DFT results

Hf$_{2}$NbAl (space group Fm$\bar{3}$m, No. 225), (1 1 0) face; r2SCAN meta-GGA; work function 4.26 eV